{"formula": "La4In5O13", "sg": "Pbam", "xc": "SevenNet-0 (machine-learned potential)", "unit cell volume [Å³]": 640.7, "number of atoms in the cell": 44}
{"formula": "Li2SnO2", "sg": "P21/m", "xc": "optB86b-vdW", "unit cell volume [Å³]": 137.6, "number of formula units Z": 2}
{"formula": "MnNi3N", "sg": "Pm-3m", "xc": "DFT-PBE", "unit cell volume [Å³]": 54.35, "number of atoms in the cell": 5}
{"formula": "Hf₄Zr", "sg": "I4/m", "xc": "DFT (LDA)", "unit cell volume [Å³]": 208.8, "number of formula units Z": 2}
{"formula": "WAsOF₇", "sg": "P2₁/m", "xc": "r²SCAN+D4", "unit cell volume [Å³]": 293.0, "number of atoms in the cell": 20}
{"formula": "tolbachite (CuCl2)", "sg": "C2/m", "xc": "HSE06+D3", "unit cell volume (Z = 2) [Å³]": 126.8}
{"formula": "Sn2Sb2Te5", "sg": "P-3m1", "xc": "r²SCAN+rVV10", "unit cell volume (Z = 1) [Å³]": 292.4}
{"formula": "CsAs3F10", "sg": "P21", "xc": "DFT-r2SCAN", "unit cell volume [Å³]": 536.8, "number of formula units Z": 2}